DFT results

We ran r2SCAN+rVV10 on tetragonal FeIn2Te4 in I-4 and found that its Fe 3d PDOS per atom integrated over occupied states is 6.5, its barycentre of the filled part of the Fe 3d band referenced to the valence band edge E_v is -3.08 eV, its In 5s PDOS per atom integrated over occupied states is 1.1, its barycentre of the filled part of the In 5s band referenced to the valence band edge E_v is -6.22 eV, its In 5p PDOS per atom integrated over occupied states is 1.7 and its Te 5s PDOS per atom integrated over occupied states is 1.7. When cubic NaLi4Zn3F12 in Im-3 is calculated with r²SCAN, the nearest-neighbour bond length d(Zn–F) is 1.91 Å, the nearest-neighbour bond length d(Li–F) is 1.97 Å and the nearest-neighbour bond length d(Na–F) is 2.67 Å. We ran r²SCAN on monoclinic NiRu2Ir3 in C2/m and found that its electronic density of states at the Fermi level N(E_F) is 0.87 per eV per atom. When trigonal MgRuF6 in P-31c is calculated with r2SCAN shifted to the HSE06 gap, the zero-frequency electronic refractive index is 1.62, the ε_∞ is 2.63, the real part of the complex refractive index at 589 nm is 1.65, the double refraction at long wavelengths is 0.023, the optical anisotropy Δn (589 nm) is 0.024 and the absorption threshold for vertical transitions at α = 1 μm⁻¹ is 2.56 eV. When C12H8Br2O4S2 in C2/c is calculated with HSE, the calculated smallest direct gap is 3.12 eV and the calculated band gap including spin-orbit coupling is 2.74 eV. We ran r2SCAN+rVV10 on cubic Fr2NaAmCl6 in Fm-3m and found that its nearest-neighbour bond length d(Am–Cl) is 2.69 Å, its nearest-neighbour bond length d(Na–Cl) is 2.72 Å and its nearest-neighbour bond length d(Fr–Cl) is 3.82 Å. We ran r²SCAN on cubic Zr7Ta in Fm-3m and found that its nearest-neighbour bond length d(Zr–Ta) is 3.17 Å and its shortest Zr–Zr distance is 3.17 Å. We ran r2SCAN shifted to the HSE06 gap on hexagonal KV3O6(SeO3)2 in P63 and found that its zero-frequency electronic refractive index is 2.08, its ε_∞ is 4.35, its real part of the complex refractive index at 589 nm is 2.17, its double refraction at long wavelengths is 0.271, its optical anisotropy Δn (589 nm) is 0.303 and its Abbe number is 18. We ran r²SCAN on hexagonal Co2Sn3 in P63/mmc and found that its modulus of the Co atomic spin moment with SO coupling is 1.10 μB. We ran r2SCAN+U shifted to the HSE06 gap on triclinic ScAlV2O6 in P1 and found that its calculated onset energy in excess of the band gap E_g is 0.03 eV, its absorption threshold for vertical transitions at α = 10 μm⁻¹ is 2.83 eV, its direct absorption coefficient at 589 nm is 0.00 per μm and its ideal solar cell efficiency for a 0.5 μm thick absorber with direct absorption only is 9.7 %. When tetragonal AgLaRu2Ge2 in P4mm is calculated with r2SCAN+rVV10, the electronic DOS in a window of about ±0.2 eV centered on the Fermi energy is 0.285 states/eV per atom. We ran r2SCAN+rVV10 on LaMg3(100)/PtP2(100) and found that its d_min (film–substrate) is 2.59 Å and its interfacial dipole is -2.34 eV. When monoclinic PuS2Cl2 in C2/m is calculated with r2SCAN+rVV10, the highest spin moment in any atom-centred sphere is 4.11 μB. When Nb6CoRu in Pm-3 is calculated with r²SCAN, the Nb 4d PDOS per atom integrated over occupied states is 4.2, the niobium 4d band centre (filled states only, Fermi level at zero) is -2.10 eV, the Co 3d PDOS per atom integrated over occupied states is 7.7, the cobalt 3d band centre (filled states only, Fermi level at zero) is -2.23 eV, the Ru 4d PDOS per atom integrated over occupied states is 7.2 and the ruthenium 4d band centre (filled states only, Fermi level at zero) is -2.64 eV. When hexagonal Nb4MoS8 in P63/mmc is calculated with r²SCAN, the volume is 18.4 Å³ per atom. When monoclinic iron antimonate (FeSbO4) in P2/c is calculated with r2SCANh, the formation energy per atom is -1.61 eV atom⁻¹. We ran r²SCAN on the dilute limit of Y doping in tetragonal Sr2CuMnO3S in P4/nmm (remark: it replaces Sr) and found that its ΔH_soln (at solute saturation) is 0.20 eV and its solute-induced volume change is -1.2 Å³ per solute atom. When BaHfP2O8 in P-3m1 is calculated with GGA-PBEsol, the volume is 14.9 Å³ per atom. We ran r2SCAN+rVV10 on orthorhombic BiCdSe2Br in Pnma and found that its effective mass of electrons is 0.32 mₑ. We ran r²SCAN on tetragonal MnRu4Ge3 in I4/mmm and found that its log-log slope of magnetic moment versus volume is 0.71 and its bulk modulus B is 228 GPa. When cubic CuInAl4O8 in F-43m is calculated with HISS, the calculated gap between the highest occupied and lowest unoccupied levels is 2.615 eV. When monoclinic ordered W0.5Mo0.5S0.5Te1.25Se0.25 in Cm (-1.5% isotropic strain within the (001) plane) is calculated with rev-vdW-DF2, the volume is 23.0 Å³ per atom. We ran HSE on orthorhombic InO(NO3) in Pcca and found that its calculated energy gap is 3.39 eV. We ran GGA-PBEsol on tetragonal BaRu2SiP in I4mm and found that its min. optical phonon freq. at Γ (imag. as negative) is 100.3 cm-1, its phonon-limited in-plane resistivity ρ_ab at room temperature is 23.05 μΩ-cm, its phonon-induced electrical resistivity in the c direction at room temperature is 13.76 μΩ-cm, its electron-phonon interaction constant lambda is 0.239 and its electron mean free path λ (300 K) is 10.94 nm. We ran r²SCAN on tetragonal Sr2Ir3AuGe4 in P-4m2 and found that its calculated band gap including spin-orbit coupling is 0.00 eV. When monoclinic LaY2BiTa2O12 in C2/c is calculated with DD-RSH-CAM with spin-orbit coupling, the calculated energy gap is 4.22 eV. We ran HSE on tetragonal ordered Tl2Cd0.5Hg0.5SiSe4 in P-42m (using the Tl4CdHgSi2Te8 cell parameters) and found that its calculated energy gap is 1.69 eV. When V2Cr2C3 in Cmcm is calculated with r²SCAN, the B_0 is 236 GPa. When Magnéli phase V5O9 in P-1 is calculated with r²SCAN, the magnetization M is 0.50 μ_B/atom. We ran r2SCAN+D3(BJ) on monoclinic C7H11NO4 in P21 (at 1 gigapascals) and found that its longest center-to-vertex distance in the N coordination polyhedron is 1.465 Å and its volume change is -4.839 %. We ran r2SCAN+rVV10 on hexagonal ordered Ga0.5Al0.5Te0.5S0.5 in P63mc and found that its volume is 25.9 Å³ per atom. We ran r2SCAN+rVV10 on monoclinic LaAuS2 in C2/m and found that its volume is 27.4 Å³ per atom.